Calculated properties

r2SCAN meta-GGA predicts that orthorhombic LaGaOS2 (space group Pca2_1, no. 29) has a root-mean-square displacement of La along one axis at 298 K of 0.077 Å, a root-mean-square displacement of Ga along one axis at 298 K of 0.093 Å, a root-mean-square displacement of O along one axis at 298 K of 0.085 Å and a root-mean-square displacement of S along one axis at 298 K of 0.096 Å.